Calculated properties

Cs2HfIBr5 in #107 by r2SCAN+rVV10 -> E_hull 7 meV per atom, cohesive energy 3.74 eV per atom, mass per unit volume 4.93 g cm⁻³, SOC-corrected formation energy -1.836 eV per atom